Computed values

Q: What does r2SCAN+rVV10 give for C10H17BN4O5 (P21)?
A: The volume per atom is 8.5 Å³ per atom.